First-principles data

According to DFT-PBEsol, a single aluminum impurity atom in Hf3BN2 in Immm has an E_sol(Al_Hf) of 2.47 eV, a heat of solution of aluminum on the hafnium sublattice at the solubility limit of 3.21 eV and an Al_Hf defect relaxation volume ΔV_rel of -2.8 Å^3.